Simulation summary

| Compound | Symmetry | Functional | Result |
|---|---|---|---|
| BaFe₄O₇ | P6₃/m | r2SCAN+U and HSE06 | static dielectric constant ε0 14 |
| CH₃NH₃F | R3m | r2SCAN+rVV10 | first-neighbor distance r(H–N) 1.05 angstrom; first-neighbor distance r(C–H) 1.09 angstrom; first-neighbor distance r(H–F) 1.60 angstrom |
| Hf7TiO16 | P1 | r²SCAN | hafnium 5d occupation number per atom 1.6; Hf 5d-band center vs. VBM (occupied states) -3.47 eV; titanium 3d occupation number per atom 1.9; Ti 3d-band center vs. VBM (occupied states) -3.01 eV; oxygen 2p occupation number per atom 4.9; O 2p-band center vs. VBM (occupied states) -2.43 eV |
| GdNiP2 | P4/nmm | EV93 | net spin moment 1.8 μB per atom |